An O vacancy in rhombohedral Sr₂Zr₇O₁₆ (R3̄) (6c site at fractional coordinates (0, 0, 0.43), growth optimized for forming this defect) was studied in r2SCAN with HSE06 band edges (remark: further charges may be stable), where its formation energy with Fermi level in mid gap equals -1.91 eV.

tetragonal ordered Cd₀.₇₅Zn₀.₂₅Te (I4̄2m) was studied in r2SCAN+rVV10, where its shear modulus equals 15.8 GPa, its Young's modulus equals 42.4 GPa, its Poisson ratio equals 0.34, its density equals 5.77 g/cm³, its hydrostatic bulk modulus equals 44.9 GPa and its universal anisotropy index equals 0.88.

Within DFT-PBEsol, tetragonal Nb₃Mo₅ (P4mm) is found to have a lowest optical phonon at the zone centre (negative if imaginary) of 70.93 cm⁻¹, a resistivity from phonons at 300 K (in the basal plane) of 4.800 μΩ cm, a resistivity from phonons at 300 K (along c) of 7.406 μΩ cm, an electron-phonon coupling constant λ of 0.249 and an electrons' mean free path at 300 K of 16.70 nm.

monoclinic Ti₂WO₆ (C2/m) was studied in r2SCAN+U, where its electrons per atom (filled shells, Ti 3d) equals 1.9, its band centre from the valence band top (filled shells, Ti 3d) equals -5.37 eV, its electrons per atom (filled shells, W 5d) equals 3.4, its band centre from the valence band top (filled shells, W 5d) equals -4.31 eV, its electrons per atom (filled shells, O 2p) equals 4.9 and its band centre from the valence band top (filled shells, O 2p) equals -4.78 eV.